* As4 Ca2 Ni1 Pt3 in P-4m2: DFT-r2SCAN DOS at E_F 0.51 per eV per atom